Calculated properties

With r²SCAN, we obtain for Ti2NbN2 (I4/mmm) a magnetic moment of 0.00 μB/formula unit.
Calculations on Li4Ca3P4 (Immm) with r²SCAN yield a magnetic moment of 0.00 μB/formula unit.
With r²SCAN, we obtain for orthorhombic Ba2Pt10H (barium platinum hydride) (Cmm2) a magnetic moment of 0.00 μB/formula unit.
With BEEF-vdW, we obtain for pyrite-type NiSe2 a magnetic moment of 0.00 μB/formula unit.